DFT results

formula; space group; theory; remark; result
orthorhombic BaFSe; Cmce, #64; DFT (r2SCAN); -; total magnetic moment 0.00 μB per formula unit
cubic Cd6IrLa4Sn6; Im-3m, #229; DFT-PBEsol; -; net magnetic moment 0.00 μB per formula unit
Ti3Co5Al2; P4/mmm; LDA+SOC; another spin order may be lower; magnetic moment per formula unit 1.04 μB
rhombohedral CoLu; R-3m, #166; PBEsol+SOC; another spin order may be lower; net magnetic moment 0.63 μB/formula unit
orthorhombic Fe3Ni13; Amm2, #38; DFT (r2SCAN); -; total spin moment per formula unit 18.17 μB
monoclinic BaLi9Zn3; C2/m, #12; DFT (r2SCAN); the magnetic order is undecided; net moment 0.82 μB per formula unit
tetragonal AuFe4Pd5; P4/mmm, #123; DFT (r2SCAN); -; total spin moment 14.30 μB per formula unit
hexagonal LaNi2; P6/mmm, #191; DFT (r2SCAN); -; net moment 0.00 μB per formula unit
hexagonal MgRhTb; P-62m, #189; DFT (r2SCAN); 4f moments left out; total magnetic moment 0.00 μB/formula unit
CuMn2(PO4)2; P-1; r2SCAN+U; -; magnetic moment 9.00 μB/formula unit
monoclinic AuCl6Cs2I; C2/m, #12; DFT (r2SCAN); -; magnetic moment 0.00 μB/formula unit
hexagonal B16Sc7Ta; P6/mmm, #191; DFT (r2SCAN); -; magnetic moment 0.00 μB per formula unit
rhombohedral PtU; R-3m, #166; DFT (r2SCAN); another spin order may be lower; net magnetic moment 1.86 μB per formula unit
orthorhombic CaGeN2; Pca2_1, #29; DFT (r2SCAN); -; total magnetic moment 0.00 μB/formula unit
monoclinic Cl4F2NbRb2; C2/m, #12; r2SCAN+rVV10; -; total magnetic moment 0.00 μB/formula unit
FeZn; P4/mmm; DFT (LDA); -; total spin moment 2.42 μB per formula unit